| compound | space group | theory | remark | result |
|---|---|---|---|---|
| orthorhombic CdCu2GeS2Se2 | Fmm2 | r2SCAN + spin-orbit coupling | The undoped crystal's own electrons and holes change the coefficient by 10 μV/K or more up to 10¹⁸ per cm³ at 600 K and up to 10¹⁹ at 900 K, and the second set's often at heavier doping and lower temperature too. Those values, of which some even have their sign reversed, hang on the gap, and on giving electrons and holes the same relaxation time. r2SCAN usually makes a gap too narrow. HSE06 gives these bands a gap of 1.19 eV | undoped carriers of each sign (300 K) 6.8e+14 per cm³; undoped carriers of each sign (600 K) 2.4e+17 per cm³; undoped carriers of each sign (900 K) 2.4e+18 per cm³ |
| rhombohedral Ca4NiO6 (calcium nickel oxide) | R-3c | r2SCAN+U + spin-orbit coupling | The holes are so heavy that they may hop rather than move in bands, which the calculation assumes | undoped carriers of each sign (900 K) 1.9e+16 per cm³ |
| tetragonal BN3Sr3 | P4/mmm | HSE06 + spin-orbit coupling | - | undoped carriers of each sign (900 K) 2.1e+16 per cm³ |
| monoclinic AgInF4 (silver indium fluoride) | P21/c | r2SCAN + spin-orbit coupling | The undoped crystal's own electrons and holes change the coefficient by 10 μV/K or more up to 10¹⁸ per cm³ at 900 K, and the second set's often at heavier doping and lower temperature too. Those values hang on the gap, and on giving electrons and holes the same relaxation time. r2SCAN usually makes a gap too narrow. HSE06 gives these bands a gap of 2.61 eV; The holes are so heavy that they may hop rather than move in bands, which the calculation assumes | undoped carriers of each sign (900 K) 1.7e+17 per cm³ |